- V2AgCu [No. 99]: SOGGA11 (remark: without LO-TO splitting) highest optical phonon frequency at Γ 246 cm-1
- AgAlSnS4 [I-4]: PET-OMat-S+D3(BJ) (machine-learned potential) (remark: without LO-TO splitting) highest optical phonon frequency at Γ 443 cm-1
- LaMn2Sn2 [No. 139]: PET-OMat-S (machine-learned potential) (remark: without LO-TO splitting) highest optical phonon frequency at Γ 204 cm-1
- Cs2Ba2AsSb [No. 99], at 0.5 GPa: r2SCAN+D4 (remark: without LO-TO splitting) highest optical phonon frequency at Γ 122 cm-1
- La2Si2O7 [No. 12]: DFT (r2SCAN) (remark: without LO-TO splitting) highest optical phonon frequency at Γ 1022 cm-1
- C12H14N4S2 [No. 2]: r2SCAN+rVV10 (remark: without LO-TO splitting) highest optical phonon frequency at Γ 3201 cm-1
- HfIrCuIn [F-43m]: hybrid DFT (HSE06) (remark: without LO-TO splitting) highest optical phonon frequency at Γ 160 cm-1
- Ba2Pd2TeSeO12 [No. 5]: MACE-MPA-0 (machine-learned potential) (remark: without LO-TO splitting) highest optical phonon frequency at Γ 617 cm-1
- CaCu4Zn2 [No. 139]: hybrid DFT (HSE06) (remark: without LO-TO splitting) highest optical phonon frequency at Γ 243 cm-1
- KZn2BO3Cl2 [R32]: SevenNet-l3i5 (machine-learned potential) (remark: without LO-TO splitting) highest optical phonon frequency at Γ 1210 cm-1
- BiScO3 [No. 160]: DFT (r2SCAN) (remark: without LO-TO splitting) highest optical phonon frequency at Γ 617 cm-1
- Ta2TiSi2C5 [No. 156], -4.5% biaxial strain in the (11-20) plane, other dimensions held: PET-OMAD-S (machine-learned potential) (remark: without LO-TO splitting) highest optical phonon frequency at Γ 895 cm-1
- Zr2TiGeO8 [No. 21]: DFT (r2SCAN) (remark: without LO-TO splitting) highest optical phonon frequency at Γ 840 cm-1
- BaAgZn2 [No. 166]: DFT-PBEsol (remark: without LO-TO splitting) highest optical phonon frequency at Γ 173 cm-1
- In3Ga2P4Sb [No. 160], +0.8% biaxial strain in the (0001) plane: N12 (remark: without LO-TO splitting) highest optical phonon frequency at Γ 360 cm-1
- K2CuAuCl6 [I4/mmm]: SevenNet-0 (machine-learned potential) (remark: without LO-TO splitting) highest optical phonon frequency at Γ 332 cm-1
- BaLa2Se4 [No. 63]: r2SCAN+rVV10 (remark: without LO-TO splitting) highest optical phonon frequency at Γ 206 cm-1
- Nb2Ta3 [No. 12], on the lattice of Nb2Mo3: DFT-PBEsol (remark: without LO-TO splitting) highest optical phonon frequency at Γ 217 cm-1
- Ni2Al [No. 36]: DFT (r2SCAN) (remark: without LO-TO splitting) highest optical phonon frequency at Γ 369 cm-1
- MgLa2GaN [No. 123]: DFT-PBEsol (remark: without LO-TO splitting) highest optical phonon frequency at Γ 456 cm-1
- LaCu2In [No. 225]: DFT (r2SCAN) (remark: without LO-TO splitting) highest optical phonon frequency at Γ 152 cm-1
- W2AlC [P63/mmc]: PET-OMat-S (machine-learned potential) (remark: without LO-TO splitting) highest optical phonon frequency at Γ 615 cm-1
- TiCu2Pt2 [No. 139]: DFT (r2SCAN) (remark: without LO-TO splitting) highest optical phonon frequency at Γ 281 cm-1
- MnAg3 [No. 221]: DFT-PBEsol (remark: not the ground state; without LO-TO splitting) highest optical phonon frequency at Γ 185 cm-1